Computed values

| formula | symmetry | system | theory | result |
|---|---|---|---|---|
| diamond (carbon) | - | C_i–Be_C complex | r2SCAN | metastable trap level E_t − E_v (-1/-2) 3.88 eV |
| Rb3NpCl7 | Cm | - | r2SCAN+rVV10 | Np atomic magnetic moment μ(Np) 2.87 Bohr magnetons |